DFT results

DD-RSH-CAM gives iodine on the tellurium site (I_Te) in BiSiTe3 (space group P-31m) a transition level above valence band (+1/-1) of 0.95 eV and a transition level below conduction band (+1/-1) of 0.19 eV.
DFT-HSE06 gives magnesium on the gallium site (Mg_Ga) in Ga2GeO5 (space group Cmcm) (remark: further charges may be stable) a transition level above valence band (0/-1) of 0.71 eV and a transition level below conduction band (0/-1) of 3.84 eV.